DFT results

1. Sb2Se2S [R3m], electrons: HSE06+SOC largest ratio of power factor to scattering time at 300 K 4.4 ×10¹⁰ W/(m K² s), largest ratio of power factor to scattering time at 600 K 22 ×10¹⁰ W/(m K² s), largest ratio of power factor to scattering time at 900 K 49 ×10¹⁰ W/(m K² s)